USrBa2O6 [Fm-3m, No. 225]
functional: DFT-r2SCAN
V_zz at the Ba nucleus: 0.00 ×10²¹ V/m²
V_zz at the Sr nucleus: 0.00 ×10²¹ V/m²
V_zz at the U nucleus: 0.00 ×10²¹ V/m²
V_zz at the O nucleus: -1.28 ×10²¹ V/m²
asymmetry parameter of the electric field gradient at O: 0.00
magnitude of the O quadrupole coupling constant: 0.794 MHz